{"compound": "NaYbS2", "space_group": "R-3m", "method": "SevenNet-0+D3(BJ) (machine-learned potential)", "cell volume V (hexagonal axes, 12 atoms) [Å³]": 263.1, "volume per atom [Å³]": 21.92}
{"compound": "LiGaTe2", "space_group": "R-3m", "method": "PBE", "cell volume V (hexagonal axes, 12 atoms) [Å³]": 299.7}
{"compound": "Si2STe2Se", "space_group": "Cm", "method": "vdW-DF2", "cell volume V (12 atoms) [Å³]": 418.7}
{"compound": "half-Heusler ZrPdSn", "method": "r2SCAN+rVV10", "cell volume V [Å³]": 254.4, "number of formula units Z": 4, "volume per atom [Å³]": 21.20}
{"compound": "NaCuH2O2", "space_group": "C2", "method": "PBE", "cell volume V [Å³]": 143.5, "number of formula units Z": 2, "volume per atom [Å³]": 11.96}
{"compound": "MgS (magnesium sulphide)", "space_group": "P3m1", "method": "PBEsol", "cell volume V (Z = 8) [Å³]": 361.0}
{"compound": "Rb2PtTe2", "space_group": "Immm", "method": "r2SCAN+rVV10", "cell volume V [Å³]": 343.3, "number of atoms in the cell": 10}
{"compound": "Th3Ni2B2C3", "space_group": "I4/mmm", "method": "r²SCAN", "cell volume V [Å³]": 288.8, "number of atoms in the cell": 20, "volume per atom [Å³]": 14.44}
{"compound": "SrPt2CuGa", "space_group": "I-4m2", "method": "r²SCAN", "cell volume V (Z = 2) [Å³]": 193.7}
{"compound": "HfZrO", "space_group": "P3m1", "method": "MACE-MPA-0 (machine-learned potential)", "cell volume V (Z = 1) [Å³]": 47.31}
{"compound": "MgCdC2N4", "space_group": "R-3m", "method": "WC", "cell volume V (hexagonal axes) [Å³]": 291.4, "number of formula units Z": 3}
{"compound": "TmNiI", "space_group": "P-3m1", "method": "r2SCAN+rVV10", "cell volume V [Å³]": 153.8, "number of atoms in the cell": 6}
{"compound": "CsSbCl6", "space_group": "R-3", "method": "LDA", "cell volume V (hexagonal axes) [Å³]": 639.4, "number of formula units Z": 3}
{"compound": "Si6H12N3OP", "space_group": "R3m", "method": "r2SCAN+D3(BJ)", "cell volume V (hexagonal axes, Z = 3) [Å³]": 845.2}
{"compound": "AuAgGa2", "space_group": "Fm-3m", "method": "MACE-MPA-0 (machine-learned potential)", "cell volume V (16 atoms) [Å³]": 290.7}
{"compound": "BeSiN2", "space_group": "Cmmm", "method": "r²SCAN", "cell volume V (16 atoms) [Å³]": 137.9}
{"compound": "In3GaP3Sb", "space_group": "Pm", "method": "r²SCAN", "cell volume V [Å³]": 212.2, "number of formula units Z": 1}
{"compound": "Al2YLuO6", "space_group": "P3m1", "method": "PBEsol", "cell volume V (Z = 1) [Å³]": 116.0, "volume per atom [Å³]": 11.60}
{"compound": "Ni3B (trinickel boride)", "space_group": "Pnma", "method": "r²SCAN", "cell volume V (16 atoms) [Å³]": 146.4}
{"compound": "Mo2S3Se", "space_group": "P21/m", "method": "rev-vdW-DF2", "cell volume V [Å³]": 222.6, "number of formula units Z": 2, "volume per atom [Å³]": 18.55}
{"compound": "Sr3CaTe4", "space_group": "Cmmm", "method": "r2SCAN+D3(BJ)", "cell volume V [Å³]": 572.5, "number of atoms in the cell": 16, "volume per atom [Å³]": 35.78}
{"compound": "CoPd6B3", "space_group": "P63mc", "method": "r²SCAN", "cell volume V [Å³]": 240.0, "number of atoms in the cell": 20}
{"compound": "omega-phase titanium", "method": "PBEsol", "cell volume V (3 atoms) [Å³]": 49.45, "volume per atom [Å³]": 16.48}
{"compound": "Zr2TiS3H3Cl3", "space_group": "Cm", "method": "HSE06+D3(BJ)", "cell volume V (24 atoms) [Å³]": 368.0, "volume per atom [Å³]": 15.33}